Within PET-MAD-S 1.6 (machine-learned potential), BaAuSn in P63/mmc, hexagonal (+1.5% biaxial strain parallel to (11-20), zero out-of-plane strain) (remark: without LO-TO splitting) is found to have a top optical phonon of 136 cm-1.
Ca2N on AlGaN2(0001) was studied in DFT-r2SCAN, where its interface energy equals 0.88 J/m².